Calculated properties

When the neutral Cu interstitial ($\mathrm{Cu_{i}}$) in monoclinic V$_2$AgNaO$_4$F$_4$ in P2/c (48-atom supercell, elemental reference states) is calculated with DFT-PBEsol, the E$_f$ is 1.53 eV.

We ran DFT-HSE06 on the complex formed by substitutional Sn and substitutional P (SnC–PC) in cubic diamond (C) (remark: P_C–Sn_C(-1) may not be converged) and found that its E$_b$ (energy released on pairing) for Fermi energy at the conduction band edge is -0.88 eV.